1. Mg26SiTe27 in R3m, Na on Mg's site: r2SCAN, against HSE06's band edges defect donor level below the conduction band edge 1.20 eV, acceptor energy level E<sub>A</sub> measured from the top of the valence band 1.54 eV, depth of the deepest CTL from the closest band edge 1.20 eV
2. melilite-type La<sub>2</sub>Be<sub>2</sub>GeO<sub>7</sub>, interstitial F atom (F<sub>i</sub>): r2SCAN, against HSE06's band edges defect donor level below the conduction band edge 4.32 eV, acceptor energy level E<sub>A</sub> measured from the top of the valence band 1.64 eV, depth of the deepest CTL from the closest band edge 1.64 eV
3. hexagonal Ga<sub>2</sub>Al<sub>7</sub>As<sub>9</sub> in P6<sub>3</sub>cm, hexagonal, Ga vacancy (VGa): r2SCAN+rVV10, against HSE06's band edges defect donor level below the conduction band edge 1.67 eV, acceptor energy level E<sub>A</sub> measured from the top of the valence band 0.55 eV, depth of the deepest CTL from the closest band edge 0.92 eV
4. triclinic La<sub>4</sub>Bi<sub>2</sub>O<sub>9</sub> in P1, triclinic, interstitial Na atom (Na<sub>i</sub>): r2SCAN, against HSE06's band edges defect donor level below the conduction band edge 1.37 eV, depth of the deepest CTL from the closest band edge 1.37 eV, acceptor energy level E<sub>A</sub> measured from the top of the valence band 2.24 eV